DFT results

compound & symmetry & functional & result \\
\hline
Nb5GaSb2 & I4/mcm & r²SCAN & volume of the unit cell 584.3 Å³; number of formula units Z 4 \\
VSSe & P3m1 & PBE+D3(BJ) & volume of the unit cell (Z = 1) 52.16 Å³ \\
ordered Si₀.₅Ge₀.₂₅Sn₀.₂₅ & Fmm2 & PET-OMat-S (machine-learned potential) & volume of the unit cell (16 atoms) 417.5 Å³ \\
NiCo & P2/m & r²SCAN & volume of the unit cell (Z = 6) 127.2 Å³; volume per atom 10.60 Å³ \\
Sr₅Co₂N₄ (strontium cobalt nitride) & P4/ncc & r²SCAN & volume of the unit cell (Z = 4) 926.2 Å³ \\
alpha-Bi₂SeO₅ & Aem2 & rVV10 & volume of the unit cell 1051 Å³; number of atoms in the cell 64; volume per atom 16.43 Å³ \\
ScAuSn & P-62m & PET-MAD-S 1.6 (machine-learned potential) & volume of the unit cell 189.3 Å³; number of formula units Z 3 \\
Ag₂Br₆Cl & C2/c & r2SCAN+rVV10 & volume of the unit cell 1047 Å³; number of atoms in the cell 36 \\
SrCa₃Si₈ (strontium calcium silicide) & C222 & r²SCAN & volume of the unit cell 507.6 Å³; number of formula units Z 2 \\
scandium niobate (ScNbO₄) & I4₁/a & MACE-MPA-0 (machine-learned potential) & volume of the unit cell 273.0 Å³; number of formula units Z 4 \\
B2 NiGa & - & r2SCAN+rVV10 & volume of the unit cell 23.60 Å³; number of formula units Z 1 \\
InAl₃N₃As & P3m1 & r²SCAN & volume of the unit cell (8 atoms) 114.2 Å³ \\